{"formula": "CaSn2O5", "sg": "Cmcm", "case": "electrons", "xc": "r2SCAN+SOC", "Seebeck coefficient at 600 K (doping 1e+18 per cm³) [μV/K]": -431, "Seebeck coefficient at 600 K (doping 1e+19 per cm³) [μV/K]": -238, "Seebeck coefficient at 600 K (doping 1e+20 per cm³) [μV/K]": -84}
{"formula": "HfP2O7", "sg": "Pa-3", "case": "holes", "xc": "r2SCAN+SOC", "remark": "The holes are so heavy that they may hop rather than move in bands, which the calculation assumes", "Seebeck coefficient at 600 K (doping 1e+18 per cm³) [μV/K]": 821, "Seebeck coefficient at 600 K (doping 1e+19 per cm³) [μV/K]": 622, "Seebeck coefficient at 600 K (doping 1e+20 per cm³) [μV/K]": 424, "Seebeck coefficient at 600 K (doping 1e+21 per cm³) [μV/K]": 224}
{"formula": "BaGe", "sg": "Cmcm", "case": "holes", "xc": "HSE06+SOC", "Seebeck coefficient at 600 K (doping 1e+18 per cm³) [μV/K]": -11, "Seebeck coefficient at 600 K (doping 1e+19 per cm³) [μV/K]": -10, "Seebeck coefficient at 600 K (doping 1e+20 per cm³) [μV/K]": -7, "Seebeck coefficient at 600 K (doping 1e+21 per cm³) [μV/K]": 14}
{"formula": "monoclinic SiAs", "sg": "C2/m", "case": "electrons", "xc": "HSE06+SOC", "Seebeck coefficient at 600 K (doping 1e+18 per cm³) [μV/K]": -630, "Seebeck coefficient at 600 K (doping 1e+19 per cm³) [μV/K]": -433, "Seebeck coefficient at 600 K (doping 1e+20 per cm³) [μV/K]": -251, "Seebeck coefficient at 600 K (doping 1e+21 per cm³) [μV/K]": -109}
{"formula": "thenardite (Na2SO4)", "case": "free holes", "xc": "HSE06+SOC", "remark": "The holes are so heavy that they may hop rather than move in bands, which the calculation assumes", "Seebeck coefficient at 600 K (doping 1e+18 per cm³) [μV/K]": 818, "Seebeck coefficient at 600 K (doping 1e+19 per cm³) [μV/K]": 619, "Seebeck coefficient at 600 K (doping 1e+20 per cm³) [μV/K]": 421, "Seebeck coefficient at 600 K (doping 1e+21 per cm³) [μV/K]": 220}
{"formula": "hexagonal Ge2Sb2Te5", "sg": "P-3m1, no. 164", "case": "n-type carriers", "xc": "HSE06+SOC", "Seebeck coefficient at 600 K (doping 1e+19 per cm³) [μV/K]": -266}
{"formula": "calcium magnesium fluoride (CaMg2F6)", "sg": "C2/m, no. 12", "case": "free holes", "xc": "r2SCAN+SOC", "remark": "The holes are so heavy that they may hop rather than move in bands, which the calculation assumes", "Seebeck coefficient at 600 K (doping 1e+18 per cm³) [μV/K]": 906, "Seebeck coefficient at 600 K (doping 1e+19 per cm³) [μV/K]": 708, "Seebeck coefficient at 600 K (doping 1e+20 per cm³) [μV/K]": 509, "Seebeck coefficient at 600 K (doping 1e+21 per cm³) [μV/K]": 311}
{"formula": "CsPdCl3", "sg": "Ibam", "case": "holes", "xc": "r2SCAN+SOC", "remark": "The undoped crystal's own electrons and holes change the coefficient by 10 μV/K or more up to 10¹⁸ per cm³ at 900 K, and the second set's often at heavier doping and lower temperature too. Those values hang on the gap, and on giving electrons and holes the same relaxation time. r2SCAN usually makes a gap too narrow. HSE06 gives these bands a gap of 3.05 eV; The holes are so heavy that they may hop rather than move in bands, which the calculation assumes", "Seebeck coefficient at 600 K (doping 1e+18 per cm³) [μV/K]": 775, "Seebeck coefficient at 600 K (doping 1e+19 per cm³) [μV/K]": 577, "Seebeck coefficient at 600 K (doping 1e+20 per cm³) [μV/K]": 379, "Seebeck coefficient at 600 K (doping 1e+21 per cm³) [μV/K]": 184}
{"formula": "Li-Sm-Bi compound Li3SmBi2", "sg": "P-3m1, no. 164", "case": "free holes", "xc": "r2SCAN+SOC", "remark": "The undoped crystal's own electrons and holes change the coefficient by 10 μV/K or more up to 10²⁰ per cm³ at 300 K, up to 10²⁰ at 600 K and up to 10²⁰ at 900 K, and the second set's often at heavier doping and lower temperature too. Those values, of which some even have their sign reversed, hang on the overlap, and on giving electrons and holes the same relaxation time. r2SCAN can close a real gap. In the DFT code and without spin-orbit coupling, HSE06 gives these bands no gap", "Seebeck coefficient at 600 K (doping 1e+18 per cm³) [μV/K]": -22, "Seebeck coefficient at 600 K (doping 1e+19 per cm³) [μV/K]": -21, "Seebeck coefficient at 600 K (doping 1e+20 per cm³) [μV/K]": -10, "Seebeck coefficient at 600 K (doping 1e+21 per cm³) [μV/K]": 31}
{"formula": "mercury tin selenide (HgSnSe)", "sg": "P3m1, no. 156", "case": "free holes", "xc": "HSE06+SOC", "Seebeck coefficient at 600 K (doping 1e+18 per cm³) [μV/K]": -27, "Seebeck coefficient at 600 K (doping 1e+19 per cm³) [μV/K]": -26, "Seebeck coefficient at 600 K (doping 1e+20 per cm³) [μV/K]": -13, "Seebeck coefficient at 600 K (doping 1e+21 per cm³) [μV/K]": 43}
{"formula": "SeS", "sg": "P1, no. 1", "case": "free holes", "xc": "HSE06+SOC", "Seebeck coefficient at 600 K (doping 1e+18 per cm³) [μV/K]": 652, "Seebeck coefficient at 600 K (doping 1e+19 per cm³) [μV/K]": 454, "Seebeck coefficient at 600 K (doping 1e+20 per cm³) [μV/K]": 262, "Seebeck coefficient at 600 K (doping 1e+21 per cm³) [μV/K]": 98}
{"formula": "wolframite-type NbInO4", "case": "n-type carriers", "xc": "r2SCAN+SOC", "Seebeck coefficient at 600 K (doping 1e+18 per cm³) [μV/K]": -760, "Seebeck coefficient at 600 K (doping 1e+19 per cm³) [μV/K]": -562, "Seebeck coefficient at 600 K (doping 1e+20 per cm³) [μV/K]": -364, "Seebeck coefficient at 600 K (doping 1e+21 per cm³) [μV/K]": -176}
{"formula": "Rb3TiF7", "sg": "P4/mbm", "case": "holes", "xc": "r2SCAN+SOC", "remark": "The holes are so heavy that they may hop rather than move in bands, which the calculation assumes", "Seebeck coefficient at 600 K (doping 1e+18 per cm³) [μV/K]": 858, "Seebeck coefficient at 600 K (doping 1e+19 per cm³) [μV/K]": 660, "Seebeck coefficient at 600 K (doping 1e+20 per cm³) [μV/K]": 461, "Seebeck coefficient at 600 K (doping 1e+21 per cm³) [μV/K]": 261}
{"formula": "LiTiO5P", "sg": "Pnma, no. 62", "case": "n-type carriers", "xc": "r2SCAN+SOC", "remark": "The electrons are so heavy that they may hop rather than move in bands, which the calculation assumes", "Seebeck coefficient at 600 K (doping 1e+18 per cm³) [μV/K]": -848, "Seebeck coefficient at 600 K (doping 1e+19 per cm³) [μV/K]": -650, "Seebeck coefficient at 600 K (doping 1e+20 per cm³) [μV/K]": -452, "Seebeck coefficient at 600 K (doping 1e+21 per cm³) [μV/K]": -253}
{"formula": "magnesium hafnium platinum antimonide (MgHfPt2Sb2)", "sg": "I-42d, no. 122", "case": "n-type carriers", "xc": "HSE06+SOC", "Seebeck coefficient at 600 K (doping 1e+18 per cm³) [μV/K]": -55, "Seebeck coefficient at 600 K (doping 1e+19 per cm³) [μV/K]": -136, "Seebeck coefficient at 600 K (doping 1e+20 per cm³) [μV/K]": -85}
{"formula": "Ge4Te3S", "sg": "P2/c", "case": "electrons", "xc": "r2SCAN+SOC", "remark": "The undoped crystal's own electrons and holes change the coefficient by 10 μV/K or more up to 10¹⁹ per cm³ at 600 K and up to 10²⁰ at 900 K, and the second set's often at heavier doping and lower temperature too. Those values, of which some even have their sign reversed, hang on the gap, and on giving electrons and holes the same relaxation time. r2SCAN usually makes a gap too narrow. HSE06 gives these bands a gap of 0.65 eV", "Seebeck coefficient at 600 K (doping 1e+18 per cm³) [μV/K]": -194, "Seebeck coefficient at 600 K (doping 1e+19 per cm³) [μV/K]": -418, "Seebeck coefficient at 600 K (doping 1e+20 per cm³) [μV/K]": -248, "Seebeck coefficient at 600 K (doping 1e+21 per cm³) [μV/K]": -116}
{"formula": "cesium mercury selenide (Cs2HgSe2)", "sg": "Pbam, no. 55", "case": "free holes", "xc": "HSE06+SOC", "Seebeck coefficient at 600 K (doping 1e+18 per cm³) [μV/K]": 746, "Seebeck coefficient at 600 K (doping 1e+19 per cm³) [μV/K]": 547, "Seebeck coefficient at 600 K (doping 1e+20 per cm³) [μV/K]": 350, "Seebeck coefficient at 600 K (doping 1e+21 per cm³) [μV/K]": 162}
{"formula": "barium sulfide (Ba2S3)", "sg": "I41md, no. 109", "case": "n-type carriers", "xc": "r2SCAN+SOC", "Seebeck coefficient at 600 K (doping 1e+18 per cm³) [μV/K]": -745, "Seebeck coefficient at 600 K (doping 1e+19 per cm³) [μV/K]": -547, "Seebeck coefficient at 600 K (doping 1e+20 per cm³) [μV/K]": -348, "Seebeck coefficient at 600 K (doping 1e+21 per cm³) [μV/K]": -146}
{"formula": "layered perovskite Ti3La2Li2O10", "case": "free holes", "xc": "HSE06+SOC", "Seebeck coefficient at 600 K (doping 1e+18 per cm³) [μV/K]": 824, "Seebeck coefficient at 600 K (doping 1e+19 per cm³) [μV/K]": 626, "Seebeck coefficient at 600 K (doping 1e+20 per cm³) [μV/K]": 428, "Seebeck coefficient at 600 K (doping 1e+21 per cm³) [μV/K]": 233}
{"formula": "PbZr3O7", "sg": "P21/m", "case": "holes", "xc": "HSE06+SOC", "Seebeck coefficient at 600 K (doping 1e+18 per cm³) [μV/K]": 719, "Seebeck coefficient at 600 K (doping 1e+19 per cm³) [μV/K]": 521, "Seebeck coefficient at 600 K (doping 1e+20 per cm³) [μV/K]": 322, "Seebeck coefficient at 600 K (doping 1e+21 per cm³) [μV/K]": 125}
{"formula": "Cu2HfTe3", "sg": "C2/m", "case": "electrons", "xc": "HSE06+SOC", "Seebeck coefficient at 600 K (doping 1e+18 per cm³) [μV/K]": -188, "Seebeck coefficient at 600 K (doping 1e+19 per cm³) [μV/K]": -378, "Seebeck coefficient at 600 K (doping 1e+20 per cm³) [μV/K]": -196, "Seebeck coefficient at 600 K (doping 1e+21 per cm³) [μV/K]": -43}
{"formula": "CsSCN", "sg": "Pnma, no. 62", "case": "free holes", "xc": "r2SCAN+SOC", "Seebeck coefficient at 600 K (doping 1e+18 per cm³) [μV/K]": 812, "Seebeck coefficient at 600 K (doping 1e+19 per cm³) [μV/K]": 614, "Seebeck coefficient at 600 K (doping 1e+20 per cm³) [μV/K]": 415, "Seebeck coefficient at 600 K (doping 1e+21 per cm³) [μV/K]": 212}
{"formula": "strontium rhodium germanide (SrRh2Ge2)", "sg": "I4/mmm, no. 139", "case": "free holes", "xc": "r2SCAN+SOC", "remark": "The undoped crystal's own electrons and holes change the coefficient by 10 μV/K or more up to 10²¹ per cm³ at 300 K, up to 10²¹ at 600 K and up to 10²¹ at 900 K, and the second set's often at heavier doping and lower temperature too. Those values, of which some even have their sign reversed, hang on the overlap, and on giving electrons and holes the same relaxation time", "Seebeck coefficient at 600 K (doping 1e+18 per cm³) [μV/K]": -2, "Seebeck coefficient at 600 K (doping 1e+19 per cm³) [μV/K]": -2, "Seebeck coefficient at 600 K (doping 1e+20 per cm³) [μV/K]": -2, "Seebeck coefficient at 600 K (doping 1e+21 per cm³) [μV/K]": -3}
{"formula": "RhSi3P3", "sg": "P21, no. 4", "case": "free holes", "xc": "HSE06+SOC", "Seebeck coefficient at 600 K (doping 1e+18 per cm³) [μV/K]": 652, "Seebeck coefficient at 600 K (doping 1e+19 per cm³) [μV/K]": 454, "Seebeck coefficient at 600 K (doping 1e+20 per cm³) [μV/K]": 259, "Seebeck coefficient at 600 K (doping 1e+21 per cm³) [μV/K]": 90}